First-principles data

compound & space group & theory & result \\
\hline
In3Li2NaSe3S3 & P31m, no. 157 & DFT-r2SCAN & unit cell volume 254.8 Å³; number of formula units Z 1; volume per atom 21.23 Å³ \\
PbCu2Se3O9 & P-1, no. 2 & r²SCAN+U & unit cell volume 858.0 Å³; number of atoms in the cell 60 \\
full-Heusler GaMnCo2 & - & DFT-PBE & unit cell volume (16 atoms) 186.2 Å³ \\
CoCaSi2O6 & C2/c, no. 15 & r²SCAN+U & unit cell volume 445.2 Å³; number of formula units Z 4; volume per atom 11.13 Å³ \\
D03 YMg3 & Fm-3m, no. 225 & vdW-DF-cx & unit cell volume (Z = 4) 386.7 Å³; volume per atom 24.17 Å³ \\
Mg4Ag2Zn & R-3m & DFT-r2SCAN & unit cell volume (hexagonal axes) 412.0 Å³; number of formula units Z 3 \\
C6H2Cl2O4 & P2_1/c, no. 14 & rVV10 & unit cell volume 338.9 Å³; number of atoms in the cell 28 \\
AuPd2Sr3 & Cmmm, no. 65 & DFT-r2SCAN & unit cell volume 314.2 Å³; number of formula units Z 2 \\
Na2BrCl3 & C2/m & DFT-r2SCAN & unit cell volume 309.8 Å³; number of atoms in the cell 12; volume per atom 25.82 Å³ \\
AlAuClBr3 & P1, no. 1 & DFT (LDA) & unit cell volume 163.3 Å³; number of atoms in the cell 6; volume per atom 27.22 Å³ \\
Ag3Cu2 & Immm, no. 71 & EAM (force field) & unit cell volume (Z = 2) 153.8 Å³ \\
V4TlO8 & Cm, no. 8 & DFT-HSE06 & unit cell volume (26 atoms) 294.8 Å³ \\